Calculated properties

Within r2SCAN meta-GGA, Ag3PO4 in Pmn21 is found to have an electron mass (along a) of 0.37 m_e, an electron mass (along b) of 0.38 m_e and an electron mass (along c) of 0.55 m_e. Within PET-OMat-S (machine-learned potential), ZnCsSb in R3m is found to have a lowest optical phonon at the zone centre (negative if imaginary) of 37.30 cm⁻¹. Within r2SCAN with HSE06 band edges, nitrogen at the oxygen position in GaCuSr2O3S in P4/nmm (Wyckoff position 4f (0.75, 0.25, 0.29), growth conditions most favorable for the defect) (remark: further charges may be stable) is found to have a formation energy with Fermi level at valence band top (charge 0) of 3.48 eV and a formation energy with Fermi level at valence band top (charge -1) of 4.01 eV. HfTi2AlB in P4/mmm (on the lattice of HfTi2InB) was studied in r2SCAN meta-GGA, where its mean distance to the nearest neighbour equals 2.375 Å and its mean distance from the Al site to its 12 nearest neighbours equals 3.122 Å. Mo3WS4Se2Te2 in P3m1 was studied in r2SCAN+D3(BJ), where its lowest optical phonon at the zone centre (negative if imaginary) equals 17.05 cm⁻¹. Within r2SCAN+rVV10, the Ag(001)/Ti-ended Ti2GaC(0001) (211 MAX type) interface is found to have a work of separation of 3.10 J/m², a work of adhesion (at most twice the metal's surface energy) of 2.59 J/m², a contact angle of 0 degrees and a spacing of 2.29 Å. Y2Co3Ga in P63/mmc was studied in r2SCAN meta-GGA, where its formation energy equals -0.3 eV per atom. Within r2SCAN meta-GGA, ScAl2Ge in P4/mmm is found to have a unscreened plasma energy of free electrons of 6.44 eV, a least unscreened plasma energy over polarisations of 6.27 eV, a lowest plasmon of 16.05 eV, a plasmonic quality −ε1/ε2 at 633 nm of 0.40, a sunlight absorbed by an opaque piece of 29 % and a daylight through a 10 nm film of 17 %. Within r2SCAN meta-GGA, Ga2InNi3 in P6/mmm is found to have a volume of 15 Å³ per atom. the Ba3Mo/amorphous HfO2 interface was studied in r2SCAN with HSE06 band edges (remark: a learned potential made the glass; doubtful), where its hole barrier equals 4.699 eV. Within r2SCAN+rVV10, CsAgOsBr6 in P312 is found to have an electron mass (in the ab plane) of 10 m_e. Within r2SCAN+U, CaMgNp2O8 in Cmmm is found to have a field gradient Vzz (Ca) of 3.32 ×10²¹ V/m², a field gradient's asymmetry (Ca) of 0.41, a quadrupole coupling size (Ca) of 3.28 MHz, a highest NQR line (Ca) of 0.690 MHz, a field gradient Vzz (Mg) of -0.27 ×10²¹ V/m² and a field gradient's asymmetry (Mg) of 0.87.